Calculations on CsCl-type IrAl with PBE yield a volume of the conventional unit cell (Z = 1) of 27.48 Å³.